Q: What does r2SCAN give for CuZrS3 (P2_1/m)?
A: The field gradient Vzz (Cu) is -4.11 ×10²¹ V/m², the field gradient's asymmetry (Cu) is 0.68, the quadrupole coupling size (Cu) is 21.9 MHz, the highest NQR line (Cu) is 11.8 MHz, the field gradient Vzz (Zr) is 4.22 ×10²¹ V/m² and the field gradient's asymmetry (Zr) is 0.29.

Task: estimate the HSE06 result for strontium hexafluorozirconate (Fm-3m).
Answer: calculated band gap 9.32 eV

Q: What does r2SCAN give for BaPt4Sn2 (I4/mcm)?
A: The mean Bader basin volume (Ba) is 25.1 Å³, the mean Bader basin volume (Pt) is 21.4 Å³ and the mean Bader basin volume (Sn) is 18.6 Å³.

Q: What does r2SCAN give for AgRhTeO6 (P-31c)?
A: The mean spins with what they induce (Rh) is 1.39 μB.

Q: What does r2SCAN give for Ba3Ni(CN)3 (P6_3/m)?
A: The quadrupole coupling size (N) is 2.35 MHz and the highest NQR line (N) is 2.21 MHz.

Task: estimate the r2SCAN result for Na2ZnBe2O4 (Cm).
Answer: bulk modulus 60 GPa

Q: What does DD-RSH-CAM give for a substitutional P impurity at the Si site in γ-yttrium disilicate?
A: The transition level above valence band (+1/-1) is 7.00 eV, the transition level below conduction band (+1/-1) is 1.74 eV, the transition level above valence band (-1/-3) is 8.09 eV and the transition level below conduction band (-1/-3) is 0.65 eV.

Q: What does r2SCAN+rVV10 give for a-Si85H8C7 (ρ = 2.114 g/cm³) (remark: a learned potential made the glass)?
A: The harmonic heat capacity (500 K) is 0.884 J/(g K) and the harmonic heat capacity (600 K) is 0.912 J/(g K).

Q: What does B3LYP give for rhombohedral perovskite cesium germanium chloride (lattice parameters and atomic positions from r2SCAN+rVV10) (remark: it relaxed far from the starting structure)?
A: The calculated band gap is 2.96 eV.

Q: What does r2SCAN give for FeRh4 (C2/m)?
A: The magnetic moment is 0.00 μB per atom.

Task: estimate the r2SCAN+rVV10 result for La2ZnNiS5 (P4/ncc).
Answer: largest atomic moment 1.40 μB, magnetisation 0.00 T and lead of parallel spins over the best other order -11 meV per magnetic atom

Task: estimate the HSE06 result for a pair made of a substitutional Au dopant and the Si self-interstitial in silicon (remark: Au_Si–Si_i(+1) has rearranged away from the named sites; shallow levels aren't counted).
Answer: highest stable charge 1 e